## IrP2O7 (P-1)
DFT-r2SCAN results
nearest neighbours (P–O): 1.50 Å
nearest neighbours (Ir–O): 1.96 Å

## BiSb3Te3S3 (Cm)
r2SCAN+rVV10 shifted to the HSE06 gap results
refractive index at 589 nm (at 10° from a): 5.15
refractive index at 589 nm (along b): 5.93
refractive index at 589 nm (nearly perpendicular to the ab plane): 6.05

## Mg2Ge2P3As (Amm2), P1 ordering, 50% unlike pairs
PET-MAD-S 1.6 (machine-learned potential) results
volume: 23 Å³ per atom

## In2Rh3V (P4/mmm)
DFT-r2SCAN results
elastic constant (C11): 277 GPa
elastic constant (C12): 107 GPa
elastic constant (C13): 166 GPa
elastic constant (C33): 229 GPa
elastic constant (C44): 92.8 GPa
elastic constant (C66): 70.1 GPa

## PuNiF6 (R-3)
DFT-HSE06 results
sizes of the largest moments within atomic spheres (Pu): 3.54 μB
sizes of the largest moments within atomic spheres (Ni): 1.77 μB

## AlCaB3O7 (Cmme), electrons
r2SCAN + SOC results
Seebeck coefficient at 300 K (doping 1e+18 per cm³): -488 μV/K
Seebeck coefficient at 300 K (doping 1e+19 per cm³): -293 μV/K
Seebeck coefficient at 300 K (doping 1e+20 per cm³): -122 μV/K
Seebeck coefficient at 300 K (doping 1e+21 per cm³): -41 μV/K

## RhNi3Sr2Ge4 (P-4m2)
DFT-r2SCAN results
states at the Fermi level per eV per atom of its element (Sr 4d): 0.39
states at the Fermi level per eV per atom of its element (Ni 3d): 0.49
states at the Fermi level per eV per atom of its element (Rh 4d): 0.57
states at the Fermi level per eV per atom of its element (Ge 4s): 0.033
states at the Fermi level per eV per atom of its element (Ge 4p): 0.39

## GaZn5Ir4 (C2/m)
DFT-r2SCAN results
field gradient Vzz (Ga): 6.85 ×10²¹ V/m²
field gradient's asymmetry (Ga): 0.01
quadrupole coupling size (Ga): 28.3 MHz
highest NQR line (Ga): 14.2 MHz

## a-Si18Te82
r2SCAN+rVV10 results
remark: a learned potential made the glass; this method failed its lab check; its conductivities tend to be low
Allen-Feldman thermal conductivity (600 K): 0.126 W/(m K)

## Co2Fe3SbP6O24 (P1)
r2SCAN+U shifted to the HSE06 gap results
refractive index at 589 nm (at 58° from a): 1.79
refractive index at 589 nm (at 55° from b): 1.80
refractive index at 589 nm (at 35° from c): 1.80

## CuMnSnSe4 (Imma)
DFT-r2SCAN results
magnetisation: 0.29 T
spin polarisation at Fermi level: 78 %

## BaMg2Ga6 (Immm), Zn substituting for Ga (3-fold site), 1 in 24
DFT (LDA) results
remark: doubtful: it includes the strain energy of another functional's geometry
substitution energy: 0.3 eV

## Zn3Ta2O8 (C2/c), electrons
HSE06 + SOC results
Seebeck coefficient at 900 K (doping 1e+18 per cm³): -694 μV/K
Seebeck coefficient at 900 K (doping 1e+19 per cm³): -496 μV/K
Seebeck coefficient at 900 K (doping 1e+20 per cm³): -305 μV/K
Seebeck coefficient at 900 K (doping 1e+21 per cm³): -142 μV/K

## epsilon-VO5P (Cc), (010) face, outermost layer half a layer of O, subsurface V, from the bulk band edges
DFT-r2SCAN results
surface electron affinity: 6.8 eV

## Ga8Cu3Ba3 (Immm)
DFT-r2SCAN results
states at the Fermi level: 0.26 per eV per atom

## Al3CuHf3Ge2 (P-62m)
DFT-r2SCAN results
electrons per atom (filled shells, Ge 4s): 1.2
band centre from the Fermi level (filled shells, Ge 4s): -10.08 eV
electrons per atom (filled shells, Ge 4p): 3.0
band centre from the Fermi level (filled shells, Ge 4p): -4.15 eV

## Pu2Br2Cl3 (C2/m)
r2SCAN+rVV10 results
electron density of states mass: 12 m_e
effective density of conduction states at 300 K: 1e+21 per cm³
distance to the next conduction band of its spin: 0.18 eV
distance to the conduction bottom of the other spin: 1.31 eV
hole mass: 18 m_e
hole density of states mass: 15 m_e

## ThTe (110) (Pm-3m) on top of MoTe2 (001) (P21/m)
r2SCAN+rVV10 results
work of separation: 1.11 J/m²
shortest distance across: 3.14 Å
contact potential: -2.13 eV

## PtMg7Ge2 (P3m1)
DFT-r2SCAN results
states at the Fermi level: 0.21 per eV per atom

## PbMnPaO6 (C2)
r2SCAN shifted to the HSE06 gap results
refractive index at 589 nm (at 30° from a): 2.20
refractive index at 589 nm (at 32° from c): 2.25
refractive index at 589 nm (along b): 2.35

## Cu2Sb2S5 (C2/m)
r2SCAN+rVV10 results
absorption of a small sphere in water (400 to 700 nm): 10 μm²/μm³
absorption of a small sphere in water (700 to 1350 nm): 8.8 μm²/μm³

## TiSrGeO5 (P21/c)
DFT-r2SCAN results
electron density of states mass: 1.6 m_e
effective density of conduction states at 300 K: 5.1e+19 per cm³
distance to the next conduction band: 0.12 eV
hole mass: 3.4 m_e
hole density of states mass: 7.0 m_e
effective density of valence states at 300 K: 4.7e+20 per cm³

## BeCo (Pm-3m)
DFT-r2SCAN results
mean Bader charge (Co): -1.56 e
mean Bader charge (Be): 1.56 e

## ZnHf6C4 (Cmcm)
DFT-r2SCAN results
field gradient Vzz (Zn): 1.96 ×10²¹ V/m²
field gradient's asymmetry (Zn): 0.92
quadrupole coupling size (Zn): 5.78 MHz
highest NQR line (Zn): 1.55 MHz

## Pt4La2LiGe3 (P-4m2)
DFT-r2SCAN results
wavelength (dip in reflectance): 410 nm
reflectance (dip in reflectance): 35 %

## Cd2Hg2S2TeSe (R3m), (1,1) superlattice
Stillinger-Weber (force field) results
elastic constant C44: 22.10 GPa
highest zone-centre vibration of the computed cell: 353.7 cm⁻¹
Poisson's ratio (Hill average): 0.309
longitudinal speed of sound in a polycrystal: 3.563 km/s
transverse speed of sound in a polycrystal: 1.872 km/s
elastic Debye temperature: 205.8 K

## CuIr2Rh3 (P4/mmm)
DFT-r2SCAN results
states at the Fermi level per eV per atom of its element (Rh 4d): 1.11
states at the Fermi level per eV per atom of its element (Ir 5d): 1.08
states at the Fermi level per eV per atom of its element (Cu 3d): 0.32

## Ga4In (Fmmm)
DFT-r2SCAN results
states at the Fermi level: 0.35 per eV per atom

## Al3VO6 (R3)
r2SCAN+U results
volume: 9 Å³ per atom

## C6H7O3F (P1)
r2SCAN+rVV10 results
mean electron effective mass: 2.00 electron masses

## C14H19NO (C2)
r2SCAN+rVV10 results
quadrupole coupling size (N): 3.27 MHz
highest NQR line (N): 2.76 MHz

## Cr3HfGe2 (P63/mmc)
DFT-r2SCAN results
states at the Fermi level per eV per atom of its element (Hf 5d): 0.35
states at the Fermi level per eV per atom of its element (Cr 3d): 0.55
states at the Fermi level per eV per atom of its element (Ge 4s): 0.037
states at the Fermi level per eV per atom of its element (Ge 4p): 0.12